Simulation summary

cubic V3In in Pm-3n by MACE-MPA-0 (machine-learned potential) → unit cell volume (8 atoms) 122.2 Å³, volume per atom 15.27 Å³
CaPdP2O7 in Imma by DFT-r2SCAN → unit-cell volume (Z = 4) 552.6 Å³, volume per atom 12.56 Å³
monoclinic ordered CuAlTe0.5Se1.5 in C2 by r2SCAN+rVV10 → unit cell volume 363.4 Å³, number of atoms in the cell 16, volume per atom 22.71 Å³
ZrTi2Pd4Sb4 in I-42m by PET-MAD-S 1.6 (machine-learned potential) → cell volume V 482.0 Å³, number of atoms in the cell 22
dhcp aluminium by MACE-MPA-0 (machine-learned potential) → cell volume V (4 atoms) 65.85 Å³, volume per atom 16.46 Å³
orthorhombic Sc3PtC4 in Immm by DFT-r2SCAN → unit cell volume (16 atoms) 188.2 Å³, volume per atom 11.76 Å³
Y2Sc2Si3 in P-6m2 by DFT-PBEsol → unit cell volume 172.0 Å³, number of formula units Z 1, volume per atom 24.58 Å³
InGa2Al3Sb6 in Pmm2 by DFT (LDA) → cell volume V (12 atoms) 348.1 Å³, volume per atom 29.01 Å³
orthorhombic AgCuSb2 in Amm2 by PET-OMat-S (machine-learned potential) → volume of the unit cell (8 atoms) 193.0 Å³, volume per atom 24.13 Å³
monoclinic Ta2PSbS2 in Cm by DFT-PBE → volume of the unit cell 234.6 Å³, number of atoms in the cell 12, volume per atom 19.55 Å³
rhombohedral CsRb3PbCl6 in R-3c by PET-MAD-S 1.6+D3(BJ) (machine-learned potential) → unit cell volume (hexagonal axes) 2237 Å³, number of atoms in the cell 66
tetragonal CoNiP in P4/nmm by PET-OMat-S (machine-learned potential) → conventional cell volume (Z = 2) 65.60 Å³, volume per atom 10.93 Å³